Simulation summary

formula & theory & remark & result \\
\hline
Tc(0001) [P6$_{3}$/mmc] on InN(0001)A [P6$_{3}$mc] & r²SCAN+rVV10 with HSE06 band edges & this method failed a lab check: a barrier's change between two metals on one substrate & Φ$_{Bn}$ -0.258 eV; Φ$_{Bp}$ 0.942 eV \\
TiSi$_{2}$(111) [Fddd] on MgBe$_{2}$N$_{2}$(10-11) [P-3m1] & r²SCAN+rVV10 with HSE06 band edges & this method failed a lab check: a barrier's change between two metals on one substrate & Φ$_{Bn}$ 3.58 eV; Φ$_{Bp}$ 1.85 eV \\
single-layer MoTe$_{2}$ contacted by Ta(110) & r²SCAN+rVV10 with HSE06 band edges & this method failed a lab check: a barrier's change between two contacts, against spectra & Φ$_{Bn}$ 0.674 eV; Φ$_{Bp}$ 0.702 eV \\
Pnma Ni2Si(101) on R-3 CaSnO3(10-14) & r²SCAN+rVV10 with HSE06 band edges & this method failed a lab check: a barrier's change between two metals on one substrate & Φ$_{Bn}$ 0.94 eV; Φ$_{Bp}$ 3.86 eV \\
I41md NbAs(001) on P41212 TeO2(100) & r²SCAN+rVV10 with HSE06 band edges & this method failed a lab check: a barrier's change between two metals on one substrate & Φ$_{Bn}$ 2.13 eV; Φ$_{Bp}$ 2.00 eV \\
CoSi$_{2}$(111) [Fm-3m] on Na$_{2}$PtO$_{2}$(010) [Immm] & r²SCAN+rVV10 with HSE06 band edges & this method failed a lab check: a barrier's change between two metals on one substrate & Φ$_{Bn}$ 1.45 eV; Φ$_{Bp}$ 1.74 eV \\
Au(001) deposited on CaTiO$_{3}$(100) & r²SCAN+rVV10 with HSE06 band edges & - & Φ$_{Bn}$ 0.51 eV \\
NiSi on Si(110), with segregated Er & r²SCAN with HSE06 band edges & this method failed its lab check; 4f levels left out & Φ$_{Bn}$ 0.35 eV; Φ$_{Bp}$ 0.77 eV \\
TiSi/Si(110) Schottky contact, with segregated Mg & r²SCAN with HSE06 band edges & this method failed its lab check & Φ$_{Bn}$ 0.33 eV; Φ$_{Bp}$ 0.79 eV \\
IrO$_{2}$(110) [P4$_{2}$/mnm] on Ba$_{5}$Sb$_{4}$(100) [Cmce] & r²SCAN+rVV10 with HSE06 band edges & this method failed a lab check: a barrier's change between two metals on one substrate & Φ$_{Bn}$ 0.69 eV; Φ$_{Bp}$ 0.02 eV \\
Al(110) [Fm-3m] on RuSb$_{2}$(010) [Pnnm], coincidence cell 3 & r²SCAN+rVV10 with HSE06 band edges & this method failed a lab check: a barrier's change between two metals on one substrate & Φ$_{Bn}$ -0.117 eV; Φ$_{Bp}$ 0.638 eV \\
MgAu/c-BN(110) Schottky contact & r²SCAN with HSE06 band edges & this method failed its lab check & Φ$_{Bn}$ 1.83 eV; Φ$_{Bp}$ 3.95 eV \\
PtTe$_{2}$/diamond(111) Schottky contact & r²SCAN with HSE06 band edges & this method failed its lab check & Φ$_{Bn}$ 4.36 eV; Φ$_{Bp}$ 0.93 eV \\
Cu$_{2}$GeTe$_{3}$(010) [Imm2] on KH(100) [Fm-3m] & r²SCAN+rVV10 with HSE06 band edges & this method failed a lab check: a barrier's change between two metals on one substrate & Φ$_{Bn}$ 3.00 eV; Φ$_{Bp}$ 1.51 eV \\
Ni3Sb on GaN(10-10) & r²SCAN with HSE06 band edges & this method failed its lab check & Φ$_{Bn}$ 1.17 eV; Φ$_{Bp}$ 1.98 eV \\
Ti$_{3}$AlC$_{2}$(0001) [P6$_{3}$/mmc] on SiO$_{2}$(10-10) [P3$_{2}$21] & r²SCAN+rVV10 with HSE06 band edges & this method failed a lab check: a barrier's change between two metals on one substrate & Φ$_{Bn}$ 2.40 eV; Φ$_{Bp}$ 5.46 eV \\